Simulation summary

| Compound | Space group | Case | Method | Remark | Result |
|---|---|---|---|---|---|
| cubic ZnIn2S4 | Fd-3m | S on Zn's site | r2SCAN with HSE06 band edges | further charges may be stable | zero phonon line (electron capture at charge +1) 1.49 eV; relaxation energy (electron capture at charge +1) 0.50 eV; mean phonon energy (electron capture at charge +1) 24 meV; classical barrier to nonradiative capture (electron capture at charge +1) 0.48 eV; emission peak if radiative (electron capture at charge +1) 0.98 eV; emission width at 300 K (electron capture at charge +1) 0.39 eV |
| Zn4P6ON12 | I-43m | S on N's site | r2SCAN with HSE06 band edges | further charges may be stable | zero phonon line (hole capture at charge -1) 3.78 eV; relaxation energy (hole capture at charge -1) 1.13 eV; mean phonon energy (hole capture at charge -1) 41 meV; lower bound on the Huang Rhys factor (hole capture at charge -1) 27.6; classical barrier to nonradiative capture (hole capture at charge -1) 1.55 eV; emission peak if radiative (hole capture at charge -1) 2.65 eV |